r2SCAN+rVV10 predicts that ZnCuMnP2 (C2/m, monoclinic) has a total magnetic moment of 0.00 μB per formula unit.

PBE gives D024 TiPt3 (P63/mmc) a net magnetic moment of 0.00 μB per formula unit.

r2SCAN+rVV10 gives Y4Se3S (Cmmm, orthorhombic) a magnetic moment per formula unit of 0.00 μB.

LDA gives PtV2Mn3C2 (Cm, monoclinic) (remark: another spin order may be lower) a net moment of 3.30 μB/formula unit.

PBE+U gives ZnEu2As2 (P63mc, hexagonal) (remark: another spin order may be lower) a total spin moment of 13.96 μB per formula unit.

rev-vdW-DF2 gives RbCsO (R-3m, rhombohedral) a magnetic moment of 0.00 μB/formula unit.

HSE06 predicts that In2GeTe (I-42d, tetragonal) has a magnetic moment per formula unit of 0.00 μB.

r²SCAN gives Mo3Rh2O12 (Pbcn, orthorhombic) a total spin moment of 0.00 μB per formula unit.